DFT results

HSE06 predicts that the (11-20) surface of LaYAsSb (R3m) (10.8 Å film) (remark: doubtful: it includes the strain energy of another functional's geometry) has a γ_surf of 1.16 J m⁻².
r²SCAN+rVV10 predicts that an Al2MgSiP4(230) slab (Pmn21) has a γ_surf of 0.99 J m⁻².
r²SCAN+rVV10 gives a CuC12As4N12F31(10-1) slab (P1) (remark: perhaps lowered by a distortion) a γ_surf of 0.09 J m⁻².
r2SCAN predicts that the (131) surface of Sc6Sb5Se (C2/m) (ending in Sc6Sb5Se over Sc6Sb5Se) has a γ_surf of 0.54 J m⁻².
r2SCAN gives an InZn2AgS4(110) slab (I-42m) a γ_surf of 0.49 J m⁻².
HSE06 gives the (10-10) surface of Hf6GaBi2 (P-62m) (6.6 Å film) (remark: doubtful: it includes the strain energy of another functional's geometry) a γ_surf of 1.45 J m⁻².
r²SCAN+rVV10 predicts that a rock-salt SnSb(110) slab (outermost layer SnSb, subsurface SnSb) has a γ_surf of 0.68 J m⁻².
r2SCAN predicts that a Sn4Se3S(001) slab (Pmn21) has a γ_surf of 0.29 J m⁻².
r²SCAN+rVV10 predicts that the (100) surface of PtSnSe4 (C2/m) (ending in Se over Se and PtSn) has a γ_surf of 0.19 J m⁻².
r2SCAN gives a delafossite RhPdO2(10-11) slab a γ_surf of 1.57 J m⁻².
r²SCAN+rVV10 gives a ZnHg3Te4(101) slab (I-42m) a γ_surf of 0.36 J m⁻².
PBEsol predicts that a CuZr2Hf(110) slab (P4/mmm) (t_film = 6.7 Å) has a γ_surf of 1.87 J m⁻².
PBEsol predicts that a Rh3Y2Si(10-10) slab (P63/mmc) (t_film = 9.5 Å) has a γ_surf of 1.86 J m⁻².
r2SCAN gives an AlCo3Nb2(10-10) slab (P63/mmc) (t_film = 8.4 Å) a γ_surf of 2.94 J m⁻².
r2SCAN gives an AuLa2P2O(20-3) slab (C2/m) a γ_surf of 0.70 J m⁻².
r2SCAN gives the (100) surface of La2O3 (P42/nmc) a γ_surf of 0.81 J m⁻².